NiAs-type scandium monotelluride (space group P6_3/mmc), -1% uniaxial strain along [1-100] by DFT (LDA) => lowest optical phonon at the zone centre (negative if imaginary) 124.2 cm⁻¹